Simulation summary

r²SCAN+U+rVV10 predicts that orthorhombic KTl2VCl5 (potassium thallium vanadium chloride) in Immm has an energy separation to the next valence band of the same spin of 0.00 eV.
r²SCAN+U predicts that Mg3Mn2O8 in Cmce has an energy separation to the next valence band of the same spin of 0.05 eV.
r²SCAN+U+rVV10 gives monoclinic C20H28MnNa2O26 in C2/m an energy separation to the next valence band of the same spin of 0.07 eV and an absolute VBM↑–VBM↓ separation of 1.39 eV.
r²SCAN+rVV10 gives monoclinic C6H4Cl2MnN2 in P21/c an energy separation to the next valence band of the same spin of 0.00 eV.
r²SCAN+rVV10 predicts that triclinic NiPS4 in P-1 has an energy separation to the next valence band of the same spin of 0.05 eV.
r²SCAN gives triclinic Sr24Ta8O43 (strontium tantalum oxide) in P1 an energy separation to the next valence band of the same spin of 0.25 eV.
r²SCAN+rVV10 predicts that Rb3La2PuS6 in C2/m has an energy separation to the next valence band of the same spin of 0.00 eV and an absolute VBM↑–VBM↓ separation of 1.50 eV.
r²SCAN+rVV10 gives cubic Cs2NpAt6 in Fm-3m an energy separation to the next valence band of the same spin of 0.00 eV.